First-principles data

crystal; symmetry; case; functional; remark; result
RbTiSe₃; P1̄; -; r2SCAN+rVV10; -; "n-type DOS effective mass 3.3 m0; conduction-band effective DOS at 300 K 1.5e+20 cm⁻³; energy distance from the lowest conduction band to the next 0.20 eV; hole effective mass 1.0 m0; m*_DOS,h 1.6 m0; VB effective density of states at 300 K 5e+19 cm⁻³"
AuSbF6; Fm-3m; electrons; HSE06 + spin-orbit coupling; -; "Seebeck coefficient at 600 K and a carrier concentration of 1e+18 cm⁻³ -495 μV K⁻¹; Seebeck coefficient at 600 K and a carrier concentration of 1e+19 cm⁻³ -299 μV K⁻¹; Seebeck coefficient at 600 K and a carrier concentration of 1e+20 cm⁻³ -124 μV K⁻¹"
ordered In₀.₂₅Al₀.₇₅P₀.₇₅Sb₀.₂₅; R3m; (112̄0)-oriented surface, 8.1 Å film; hybrid DFT (HSE06); -; surface ionization energy 5.58 eV
Rb₂K₃AgO₂Te; Pmm2; +2% biaxial strain in the (100) plane; DFT (r2SCAN); without LO-TO splitting; maximum zone-center phonon frequency (no LO-TO splitting) 515 cm^-1
Ag₂HgF₄; Imma; -; DFT (r2SCAN); -; "n-type DOS effective mass 0.44 m0; conduction-band effective DOS at 300 K 7.4e+18 cm⁻³; energy distance from the lowest conduction band to the next 3.43 eV; hole effective mass 5.6 m0; m*_DOS,h 9.3 m0; VB effective density of states at 300 K 7.1e+20 cm⁻³"
U₅Ge₄; P6₃/mcm; -; DFT (r2SCAN); -; "Ge 4p orbital occupancy per atom 2.6; germanium 4p band centre (filled states only, Fermi level at zero) -2.06 eV"
Y₃BiO₆; Cmc2₁; hole-type charge carriers; r2SCAN + spin-orbit coupling; -; "peak relaxation-time-normalized power factor at 300 K 4.6 ×10¹⁰ W/(m K² s); peak relaxation-time-normalized power factor at 600 K 9.1 ×10¹⁰ W/(m K² s); peak relaxation-time-normalized power factor at 900 K 11 ×10¹⁰ W/(m K² s)"
RbLaO₂(0001) covered by PdCoO₂(0001); -; -; r2SCAN+rVV10; this method failed a lab check: work of separation; ideal work of separation 1.14 J m-2
CaY₃; Pmm2; -; DFT (PBEsol); -; "density of states N(E) averaged over approximately E_F ± 0.2 eV 1.902 states/eV per atom; mean magnitude of the group velocity on the Fermi surface 2.042 10⁵ m/s; Drude plasma energy ħω_p averaged over directions 3.006 eV; ⟨ρλ⟩ (orientational average) 13.48 10⁻¹⁶ Ω m²; relative energy vs. the P6̄m2 polymorph 38.63 meV atom⁻¹"
CoPt₄; I4/m; -; DFT (PBEsol); -; E_form -0.03 eV per atom
PbTcO₄; P2₁/c; -; DFT (r2SCAN); -; N(E_F) 0.14 per eV per atom
Pb₂Bi₂Te₅; P3̄m1; -; r2SCAN+rVV10; -; "second-order elastic constant C11 60.5 GPa; second-order elastic constant C12 22.0 GPa; second-order elastic constant C13 20.9 GPa; second-order elastic constant C33 30.8 GPa; second-order elastic constant C44 19.5 GPa; second-order elastic constant C14 -11.5 GPa"
Mg₂AgBi; P4/mmm; -; DFT (r2SCAN); -; "σ_abs/V for a small spherical nanoparticle in water at λ = 400–700 nm 14 μm²/μm³; σ_abs/V for a small spherical nanoparticle in water at λ = 700–1350 nm 2.6 μm²/μm³"
Rb₂NaScAt₆; Fm3̄m; -; r2SCAN shifted to the HSE06 gap + spin-orbit coupling; -; "long-wavelength index of refraction 2.11; electronic contribution to the dielectric constant 4.45; 589 nm refractive index 2.33; threshold energy for direct absorption of 1 per micrometer 2.50 eV; calculated onset–gap separation (E_onset − E_gap) 0.06 eV; threshold energy for direct absorption of 10 per micrometer 2.70 eV"
Mg₂ZnSe₂Te; I4̄m2; -; GW (G0W0 from r2SCAN); -; calculated electronic band gap 3.18 eV
VSbO4; I41md; (101) surface, ending in half a plane of O over SbO2, from the bulk band edges; hybrid DFT (HSE06); -; surface ionization energy 6.00 eV
Zr4TaAl3; I4/mcm; (301) surface; DFT (PBEsol); -; E_surf 2.07 J m-2
Cs₃(B₁₂H₁₂)Cl; R3̄m; (101̄1)-oriented surface, outermost layer half a layer of Cs₂Cl, subsurface H, from the bulk band edges; DFT (r2SCAN); -; conduction band minimum below the vacuum level 0.05 eV
ZrN(100)/SrMg₂Sb₂(101̄1) stack; -; -; r2SCAN+rVV10 with HSE06 band edges; this method failed a lab check: a barrier's change between two metals on one substrate; "barrier height Φ_Bn 0.12 eV; barrier height Φ_Bp 1.18 eV"
Sb3As; R-3m; -; DFT (r2SCAN); doubtful; cell parameter along the c axis 11.88 Å
SnGeSe2; P21/m; -; r2SCAN+rVV10; -; V/N 25.5 Å³ per atom
SrBiO₂Cl; Cmcm; at 300 K; DFT (r2SCAN); -; "lattice contribution to the thermal conductivity along a within one grain of size 100 nm 2.7 W/m-K; single-grain lattice thermal conductivity κ_l (b axis, 100 nm grain) 0.76 W/m-K; c-axis κ_ph within one 100 nm crystallite 4.4 W/m-K"
CsYGeSe₃; P2₁/m; -; r2SCAN+rVV10; -; "hull distance 24 meV atom⁻¹; cohesive energy (E_coh) 4.33 eV per atom; D_calc 4.56 g/cc"
SrAuIn₂; Cmcm; -; DFT (r2SCAN); -; "CIELAB lightness 81; a* -2; CIELAB b* -3; CIELAB chroma C* 4"